DFT results

monoclinic CuAl(001)/orthorhombic In$_4$Se$_3$(010) interface; r2SCAN+rVV10 (remark: this method failed a lab check: work of separation); work of separation: 1.17 J/m²
I4/m Ba2CaWO6(112) on C2/m SrBi2O4(100); r2SCAN+rVV10; work of separation: 0.64 J/m²; shortest distance across: 2.42 Å; interface dipole: 0.51 eV